At the r2SCAN meta-GGA level, Cd₆S₂Se₃Te [Cm] shows a volume of the conventional unit cell of 687.6 Å³ and a number of atoms in the cell of 24.